Y2CeCs3Se6 [C2/m, no. 12] by r2SCAN+rVV10 => mean atomic volume 33 Å^3/atom
SnIn2ZnO6 [R3, no. 146] by DFT (r2SCAN) => net magnetic moment μ 0.0 μ_B/atom
Cu3CaO4 [Pm-3n, no. 223] by DFT (r2SCAN) => ⟨V_Bader⟩(Ca) 10.3 Å³, ⟨V_Bader⟩(Cu) 10.3 Å³, ⟨V_Bader⟩(O) 11.0 Å³
Ir4CoFe [Cmc2_1, no. 36] by DFT (r2SCAN) => resistivity × MFP, worst axis 35.9 ×10⁻¹⁶ Ω m²
amorphous Si39Sb19Se31Te11 by r2SCAN+rVV10 (remark: a learned potential made the glass) => mass density (ρ) 4.14 g/cm^3
Al5Ni2RhCo2 [Amm2, no. 38] by DFT (PBEsol) => mean atomic volume 12 Å^3/atom
C13H11Br2NO [P-1, no. 2] by r2SCAN+rVV10 => energy above the ground-state hull 209 meV per atom, atomisation energy per atom 4.99 eV atom⁻¹, calculated density 1.98 g/cm^3
CuCrTeO6 [P42nm], (110) surface by r2SCAN+U => WF 6.8 eV